DFT results

| formula | space group | theory | energy spacing of the two uppermost valence bands [eV] |
|---|---|---|---|
| monoclinic BaN$_{3}$Re | C2/c, No. 15 | r²SCAN | 0.00 |
| tetragonal Cl$_{3}$FrPb | P4/mbm, No. 127 | r2SCAN+rVV10 | 1.36 |